Simulation summary

crystal & symmetry & functional & result \\
\hline
IrB & Pnma, no. 62 & GGA-PBEsol & formation enthalpy -0.2 eV/atom \\
CdSe & P63mc, no. 186 & HSE06 with spin–orbit coupling & ni at 900 K 3.1e+15 per cm³ \\
Ba3GeO5 & P-43m, no. 215 & r²SCAN & maximum e33 over all directions 1.09 C/m²; max. longitudinal piezo coefficient d 17.0 pC/N; highest piezoelectric d constant for shear deformation 29.5 pC/N; hydrostatic d coefficient magnitude 0.0 pC/N; largest longitudinal piezoelectric voltage constant 101 mV m/N; maximum k_t² 6.6 % \\
Tl2AgI3 & R-3 & r2SCAN+rVV10 shifted to the HSE06 gap & index of refraction at 589 nm for light polarized perpendicular to the c-axis 2.65; refractive index at 589 nm for light polarized along c 2.68 \\